1. K₂TeO₃ (P3̄, no. 147), gap: HSE06, wavelength: 589, thickness: 500: r²SCAN with independent particles and HSE06's gap, where absorption reaches 1 per μm (remark: by direct transitions alone, 0.20 eV above the indirect gap) photon energy at α = 1 × 10⁴ cm⁻¹ 5.04 eV